| Crystal | Symmetry | Functional | Highest linear electro-optical (Pockels) coefficient [pm/V] | Maximum electro-optic figure of merit n³r [pm/V] | Largest electro-optic n³r normalised to the permittivity along the field [pm/V] |
|---|---|---|---|---|---|
| tungsten oxytetrafluoride | I4 | r²SCAN and r²SCAN+rVV10 | 9.41 | 51.5 | 9.16 |
| RbMg(CO3)F | P-62m | DFT-r2SCAN | 1.05 | 4.06 | 0.57 |
| Ba2TiOF6 | Cc | DFT-r2SCAN | 24.1 | 130 | 10.0 |
| Ag3MoO3F3 | R3 | DFT-r2SCAN | 6.87 | 48.1 | 2.95 |